Calculated properties

LaPd3O4 in Pm-3n / DFT (r2SCAN) / La 5d orbital occupancy per atom 1.3 / occupied La 5d band centre relative to E_F -5.16 eV / La 4f orbital occupancy per atom 0.3 / occupied La 4f band centre relative to E_F -3.72 eV / Pd 4d orbital occupancy per atom 8.7 / occupied Pd 4d band centre relative to E_F -3.17 eV
Sr6YGa(BO3)6 in R-3, rhombohedral / DFT (r2SCAN) / Y 4d orbital occupancy per atom 1.1 / centroid of the occupied Y 4d PDOS (E_VBM = 0) -3.10 eV / Ga 4s orbital occupancy per atom 0.5 / centroid of the occupied Ga 4s PDOS (E_VBM = 0) -6.89 eV / Ga 4p orbital occupancy per atom 0.8 / centroid of the occupied Ga 4p PDOS (E_VBM = 0) -4.75 eV
lanthanum manganese palladium arsenide La2MnPd3As4 in P-4m2, tetragonal / DFT (r2SCAN) / La 5d orbital occupancy per atom 2.1 / occupied La 5d band centre relative to E_F -2.99 eV / La 4f orbital occupancy per atom 0.2 / occupied La 4f band centre relative to E_F -1.93 eV / Mn 3d orbital occupancy per atom 5.5 / occupied Mn 3d band centre relative to E_F -3.25 eV
KV2AsO8 in C2/m, monoclinic / DFT (r2SCAN) / K 3p orbital occupancy per atom 6.0 / centroid of the occupied K 3p PDOS (E_VBM = 0) -10.73 eV / V 3d orbital occupancy per atom 3.0 / centroid of the occupied V 3d PDOS (E_VBM = 0) -3.06 eV / As 4s orbital occupancy per atom 0.6 / centroid of the occupied As 4s PDOS (E_VBM = 0) -9.38 eV